Within DFT (r2SCAN), Ti2Te2S (space group P21/m) is found to have a bandgap calculated with spin–orbit coupling (SOC) of 0.00 eV.
Within DFT (r2SCAN), Fe2Rh3Ir5 (space group C2/m) is found to have a bandgap calculated with spin–orbit coupling (SOC) of 0.00 eV.
Within hybrid DFT (HSE06), Pt5GeSi (space group P4/mmm) is found to have a bandgap calculated with spin–orbit coupling (SOC) of 0.00 eV.
Within DFT (r2SCAN), VIr (space group Cmmm) is found to have a bandgap calculated with spin–orbit coupling (SOC) of 0.00 eV.